La3ZnGe [P-1] was studied in r²SCAN, where its field gradient Vzz (Zn) equals -3.90 ×10²¹ V/m², its field gradient's asymmetry (Zn) equals 0.43, its quadrupole coupling size (Zn) equals 11.5 MHz, its highest NQR line (Zn) equals 3.33 MHz, its field gradient Vzz (Ge) equals -2.93 ×10²¹ V/m² and its field gradient's asymmetry (Ge) equals 0.26.
Within G0W0 with the Bethe-Salpeter equation (from r2SCAN), C13H9N5Cl2 [P-1, no. 2] is found to have an energy of the lowest direct exciton by G0W0 and the Bethe-Salpeter equation of 4.31 eV, a theoretical binding energy of the exciton that the optical gap counts of 1.31 eV and a binding energy of the lowest singlet exciton on G0W0's levels of 1.31 eV.
Within r2SCAN+rVV10 and r2SCAN, Mg2Ba2P3 [C2/m, no. 12] is found to have a mean longitudinal polar phonon of 31 meV.
Within r2SCAN+rVV10, the (100) face of InTmBa2Se5 [Cmc21, no. 36] (outermost layer a half layer of InTmBa2Se5, subsurface InTmBa2Se5, from the bulk band edges) (remark: 4f levels left out) is found to have a surface ionization energy of 5.03 eV.